{"formula": "ClP5Pu6", "sg": "No. 12", "xc": "DFT (r2SCAN)", "NN Pu–P separation [angstrom]": 2.80, "NN Pu–Cl separation [angstrom]": 2.93}
{"formula": "Ti4NbRu3", "sg": "Pmmm", "xc": "DFT (r2SCAN)", "NN Ti–Ru separation [angstrom]": 2.61, "NN Ti–Nb separation [angstrom]": 2.69}
{"formula": "Cl6IrTl", "sg": "No. 166", "xc": "r2SCAN+rVV10", "NN Ir–Cl separation [angstrom]": 2.33, "NN Tl–Cl separation [angstrom]": 2.69}
{"formula": "B2CuY2", "sg": "No. 65", "xc": "DFT (r2SCAN)", "first-neighbor distance r(B–B) [angstrom]": 1.70, "NN Y–B separation [angstrom]": 2.66, "NN Y–Cu separation [angstrom]": 3.02}
{"formula": "AuCa6Pd2", "sg": "No. 71", "xc": "DFT (r2SCAN)", "first-neighbor distance r(Pd–Pd) [angstrom]": 2.76, "NN Ca–Pd separation [angstrom]": 2.88, "NN Pd–Au separation [angstrom]": 3.08, "NN Ca–Au separation [angstrom]": 3.20}
{"formula": "CeIrSi3", "sg": "I4mm", "xc": "DFT (r2SCAN)", "NN Ir–Si separation [angstrom]": 2.36, "NN Ce–Si separation [angstrom]": 3.11}
{"formula": "Na3HoI6", "sg": "C2", "xc": "r2SCAN+rVV10", "NN Ho–I separation [angstrom]": 3.02, "NN Na–I separation [angstrom]": 3.14}
{"formula": "AuPt2", "sg": "No. 139", "xc": "DFT (r2SCAN)", "first-neighbor distance r(Pt–Pt) [angstrom]": 2.77, "first-neighbor distance r(Au–Au) [angstrom]": 2.81}